First-principles data

At the r²SCAN level, φ-In₂Ag (I4/mcm) shows a constant-volume heat capacity (Cv, 50 K) of 48.9 J/(mol K), a constant-volume heat capacity (Cv, 100 K) of 66.0 J/(mol K), a constant-volume heat capacity (Cv, 200 K) of 72.3 J/(mol K), a constant-volume heat capacity (Cv, 298 K) of 73.8 J/(mol K), a constant-volume heat capacity (Cv, 600 K) of 74.7 J/(mol K) and a constant-volume heat capacity (Cv, 1000 K) of 74.7 J/(mol K).

According to r²SCAN, barium selenite (BaSeO3) (P2₁/m) has a constant-volume heat capacity (Cv, 50 K) of 32.0 J/(mol K), a constant-volume heat capacity (Cv, 100 K) of 60.0 J/(mol K), a constant-volume heat capacity (Cv, 200 K) of 86.0 J/(mol K), a constant-volume heat capacity (Cv, 298 K) of 100.0 J/(mol K), a constant-volume heat capacity (Cv, 600 K) of 116.5 J/(mol K) and a constant-volume heat capacity (Cv, 1000 K) of 121.5 J/(mol K).